Q: What does PBEsol+DMFT give for tetragonal copper cobalt palladium arsenide (CuCoPd<sub>2</sub>As<sub>2</sub>) (space group P-4m2, tetragonal)?
A: The electronic heat capacity coefficient γ is 16.782 mJ/(mol K²).

Task: estimate the PBEsol+DMFT result for a (110)-oriented tetragonal intermetallic MgSc<sub>2</sub>Fe surface (space group P4/mmm, tetragonal) (4.4 Å film).
Answer: electronic heat capacity coefficient γ 45.64 mJ/(mol K²)

Task: estimate the PBEsol+DMFT result for Ru4IrRhCo8 (space group Pm).
Answer: electronic heat capacity coefficient γ 109.65 mJ/(mol K²)

Task: estimate the PBEsol+DMFT result for orthorhombic tantalum chromium boride (TaCr<sub>2</sub>B<sub>4</sub>) (space group Immm, orthorhombic).
Answer: electronic heat capacity coefficient γ 19.215 mJ/(mol K²)

Q: What does PBEsol+DMFT give for a (11-20)-oriented surface of rhombohedral titanium indium sulfide (Ti<sub>3</sub>InS<sub>6</sub>) (space group R-3, rhombohedral) (5.8 Å film)?
A: The electronic heat capacity coefficient γ is 34.93 mJ/(mol K²).

Task: estimate the PBEsol+DMFT result for tetragonal Co<sub>4</sub>CuFeSc<sub>2</sub>C<sub>2</sub> (space group I4/mmm, tetragonal) (at 2 GPa).
Answer: electronic heat capacity coefficient γ 22.46 mJ/(mol K²)

Q: What does PBEsol+DMFT give for orthorhombic intermetallic NiCu<sub>2</sub> (space group Cmcm, orthorhombic)?
A: The electronic heat capacity coefficient γ is 4.716 mJ/(mol K²).

Q: What does PBEsol+DMFT give for a (11-20)-oriented surface of hexagonal nickel cobalt germanide (NiCo<sub>2</sub>Ge<sub>2</sub>) (space group P-6m2, hexagonal) (5.8 Å film) (remark: not the ground state)?
A: The electronic heat capacity coefficient γ is 38.820 mJ/(mol K²).

Q: What does PBEsol+DMFT give for tetragonal intermetallic Rh<sub>2</sub>Zn (space group I4/mmm, tetragonal)?
A: The electronic heat capacity coefficient γ is 10.635 mJ/(mol K²).

Q: What does PBEsol+DMFT give for tetragonal ordered Ni<sub>3</sub>In<sub>0.5</sub>Al<sub>0.25</sub>Ga<sub>0.25</sub> (space group I4/mmm, tetragonal)?
A: The electronic heat capacity coefficient γ is 23.140 mJ/(mol K²).

Q: What does PBEsol+DMFT give for Mg2NiAg (space group P4/mmm)?
A: The electronic heat capacity coefficient γ is 4.944 mJ/(mol K²).

Q: What does PBEsol+DMFT give for trigonal intermetallic NbIrCuAl<sub>5</sub> (space group P3m1, trigonal)?
A: The electronic heat capacity coefficient γ is 11.408 mJ/(mol K²).

Q: What does PBEsol+DMFT give for cubic intermetallic TiRuAl<sub>2</sub> (space group Fm-3m, cubic) (on the lattice of TiAgAl2)?
A: The electronic heat capacity coefficient γ is 13.220 mJ/(mol K²).

Task: estimate the PBEsol+DMFT result for NbNi (space group Pmma).
Answer: electronic heat capacity coefficient γ 6.938 mJ/(mol K²)

Q: What does PBEsol+DMFT give for cubic lithium ruthenium carbide (LiRu<sub>3</sub>C) (space group Pm-3m, cubic)?
A: The electronic heat capacity coefficient γ is 20.895 mJ/(mol K²).

Q: What does PBEsol+DMFT give for cubic intermetallic CoAuAl (space group F-43m, cubic) (remark: not the ground state)?
A: The electronic heat capacity coefficient γ is 14.961 mJ/(mol K²).